interface between YNi and Si(111)
functional: r2SCAN
energy per unit interface area: -1.15 J/m²

NaPt<sub>2</sub>Se<sub>3</sub> (P-3m1, #164)
functional: r2SCAN
energy above the convex hull: 0.0 meV/atom
cohesive energy (E<sub>coh</sub>): 4.01 eV/atom
ρ<sub>calc</sub>: 7.83 g/cc
formation energy E<sub>f</sub> calculated with spin–orbit coupling (SOC): -0.655 eV/atom

KCuTe (P-6m2), (11-20) surface, 19.7 Å film
functional: LDA
surface ionization potential: 3.78 eV

Y3Au2Zn (P4/mmm)
functional: r2SCAN
400–700 nm absorption cross section per volume of a sphere in water in the small-particle limit: 25 μm²/μm³
700–1350 nm absorption cross section per volume of a sphere in water in the small-particle limit: 7.4 μm²/μm³

1L GaSe/Cu(111) interface
functional: r2SCAN+rVV10
unrelaxed separation energy per unit area: 0.658 J/m²
interfacial spacing: 2.51 angstrom
contact work function: 4.96 eV
change in E<sub>vac</sub> after adding the 2D layer: -0.937 eV

Sr5CaO6 (C2/m), holes
functional: HSE06 with spin–orbit coupling
highest power factor normalised by the relaxation time at 300 K: 39 ×10¹⁰ W/(m K² s)
highest power factor normalised by the relaxation time at 600 K: 74 ×10¹⁰ W/(m K² s)
highest power factor normalised by the relaxation time at 900 K: 85 ×10¹⁰ W/(m K² s)

monoclinic C9H7AgN2 (#4)
functional: r2SCAN+rVV10 shifted to the HSE06 gap
n<sub>∞</sub>: 1.89
optical dielectric constant: 3.58
RI at 589 nm: 1.97
double refraction at long wavelengths: 0.392
birefringence at a wavelength of 589 nm: 0.476
Abbe coefficient: 15

Pd<sub>2</sub>Pt (I4/mmm, #139)
functional: r2SCAN
mean Pd Bader volume: 14.5 Å^3
mean Pt Bader volume: 16.3 Å^3